compound, symmetry, case, theory, remark, result, measured
KBO2, R-3c, -, PBE0, -, formation energy per atom -2.37 eV/atom, formation enthalpy -2.543 eV/atom (298.15 K)
BaCu2GeSe4, P3121, interstitial H, r²SCAN+rVV10 with HSE06 band edges, further charges may be stable, (+/-) defect level above the top of the valence band 0.65 eV; (+/-) defect level below the bottom of the conduction band 1.02 eV, -
CaAg2IrF8, P2/m, "(001) face, top layer half a layer of Ag, then F", r²SCAN, -, out-of-plane displacement of outer silver atoms (positive away from the slab centre) -0.27 Å, -
Li4Ca(BO3)2, Pnnm, -, r²SCAN, -, dimensionless Fröhlich coupling strength for electrons 3.40; Eb (electron polaron) 225 meV; electron polaron mass 1.3 m_0; average ħω_LO 63 meV, -
CsBrF4, Immm, -, r²SCAN, -, single-crystal elastic constant C44 1.0 GPa; single-crystal elastic constant C55 7.1 GPa; single-crystal elastic constant C66 3.9 GPa, -
Ba3Pd2Cu2, R-3m, -, r²SCAN+rVV10, -, bulk modulus K 26 GPa, -
In4GaP4As, R3m, -, GGA-PBEsol, -, mean atomic volume 24.9 Å³ per atom, -
BaMnPuO6, P-31c, -, r²SCAN, -, E above hull 72 meV per atom; energy of cohesion 5.45 eV/atom; calculated density 6.32 g/cc; DFT+SOC formation energy -2.671 eV/atom, -
RbCo3O6, -, "(010) film, about 13 Å thick (on the ordered crystal's own axes), with Ir for the outermost Co", N12, -, work function Φ 4.53 eV, -
BaAg3S3, P63/m, -, r²SCAN+rVV10, -, 400–700 nm absorption cross section per volume of a sphere in water in the small-particle limit 1.9 μm²/μm³; 700–1350 nm absorption cross section per volume of a sphere in water in the small-particle limit 19 μm²/μm³, -
SrMnSbF, P4/nmm, at 300 K, r²SCAN, -, phonon frequency below which 50% of the heat is carried 49 cm-1; phonon frequency below which 90% of the heat is carried 117 cm-1, -
Li2Sr3Tl, P-3m1, -, r²SCAN, -, Sr 4d partial density of states at the Fermi level per eV per Sr atom 0.78; Tl 6s partial density of states at the Fermi level per eV per Tl atom 0.020; Tl 6p partial density of states at the Fermi level per eV per Tl atom 0.92, -
MgTi4Pt5, P4/mmm, -, r²SCAN, -, electronic density of states N(EF) with SO coupling 0.48 per eV per atom; cohesive energy Ec including the spin-orbit interaction 5.57 eV/atom, -
C13H15Cl2NO3Ru, P-1, -, r²SCAN+rVV10, -, valence-band separation Ev1 − Ev2 0.01 eV, -
bridgmanite (MgSiO3), Pnma, native Mg interstitial, r²SCAN with HSE06 band edges, further charges may be stable, "zero-phonon line energy E_ZPL for capture of a hole by the defect with charge +1 5.53 eV; lattice reorganization energy λ (h⁺ capture, initial q = +1) 2.52 eV; average phonon energy for hole capture in charge state +1 62 meV; HR factor S, lower limit (h⁺ capture, charge state +1) 40.6; classical activation barrier to radiationless hole capture at a centre of charge +1 0.90 eV; peak photon energy emitted if hole capture by the +1 charge state is radiative 3.01 eV", -
SrAg2GeS4, P3221, (10-10) face, r²SCAN+rVV10, -, surface ionisation energy 4.64 eV, -
telluronevskite (Bi3TeSe2), -, -, r²SCAN+rVV10, "may be too low, without LO-TO splitting", largest phonon frequency in the Brillouin zone 166 cm-1, -
Tl2Nb6VCl18, R-3, at 600 K, r²SCAN+U, -, phonon thermal conductivity 0.31 W/(m K); lattice thermal conductivity without isotope scattering 0.31 W/(m K); phonon thermal conductivity κph in grains of size 100 nm 0.30 W/(m K); phonon thermal diffusivity Dph 0.17 mm²/s; constant-volume volumetric heat capacity ρc_v 1.77 MJ/(m³ K); heat-capacity-weighted mean anharmonic linewidth relative to frequency (%) 7.3, -
Na6H5F, C2/m, -, r²SCAN, -, nearest-neighbour Na–F distance 2.33 Å; nearest-neighbour Na–H distance 2.37 Å, -
ZnGeSb2, Pna21, (210) face, r²SCAN+rVV10, -, surface formation energy 0.65 J m⁻², -
ZrTiBr6, P-1, -, r²SCAN+U+rVV10, -, E above hull 0.0 meV per atom; calculated density 4.20 g/cc, -
KAg2MoBr8, P-1, -, r²SCAN+U+rVV10, -, D(EF) 0.43 per eV per atom, -
chalcopyrite CuAlS2, I-42d, "interstitial H, in the growth that favours it most", r²SCAN with HSE06 band edges, further charges may be stable, ΔEf(q = +1) with the Fermi energy at the VBM 0.83 eV; ΔEf(q = 0) with the Fermi energy at the VBM 2.20 eV; ΔEf(q = -1) with the Fermi energy at the VBM 3.44 eV, -
B3N2As, I-4m2, at 7.5 GPa, r²SCAN, -, "lowest zone-centre optic mode frequency (negative when imaginary) 275.1 cm-1; isotropic average of the lattice thermal conductivity tensor at 300 K 137.5 W/(m K); κL (⊥ c, 300 K) 163.9 W/(m K); isotropic average of the lattice thermal conductivity tensor at 300 K in the absence of isotopic disorder 143.7 W/(m K)", -
BaSrAuGe2Si, Fmmm, -, r²SCAN, -, imaginary part of the interband dielectric function at 0.5 eV 26; imaginary part of the interband dielectric function at 0.75 eV 27; imaginary part of the interband dielectric function at 1 eV 15; imaginary part of the interband dielectric function at 1.25 eV 13; imaginary part of the interband dielectric function at 1.5 eV 13; imaginary part of the interband dielectric function at 2 eV 16, -
Ca3SeC3, P-6m2, -, rev-vdW-DF2, -, bulk modulus K 62 GPa, -
Sr2Sc2Bi2As, I4/mmm, -, r²SCAN+rVV10, -, ε1 at 633 nm 9.7; ε″(633 nm) 11, -
columbite-type NiV2O6, -, "(010) face, top layer 2 O, then 4 O, from the bulk band edges", HSE, -, E_vac − E_CBM 5.77 eV, -
Cu2SnSb, R-3m, -, DFT-LDA, doubtful: it includes the strain energy of another functional's geometry, formation energy per atom 0.27 eV/atom, -
Hf2TiN2, C2/m, -, r²SCAN, -, ε1 at 633 nm -0.05; ε″(633 nm) 18, -
Y3AlO6, Cmc21, electrons in the conduction band, HSE06+SOC, -, (PF/τ)_max (300 K) 6.6 ×10¹⁰ W/(m K² s); (PF/τ)_max (600 K) 16 ×10¹⁰ W/(m K² s); (PF/τ)_max (900 K) 21 ×10¹⁰ W/(m K² s), -
Fe3Zn5, Cmmm, -, r²SCAN, -, plasma frequency ωp 5.89 eV; root-mean-square Fermi velocity 7.20 ×10⁵ m/s; ρ·λ 12.1 ×10⁻¹⁶ Ω m²; lowest free-carrier plasma energy 5.42 eV; maximum Drude plasma frequency 6.16 eV; ρλ along the most favorable axis 10.1 ×10⁻¹⁶ Ω m², -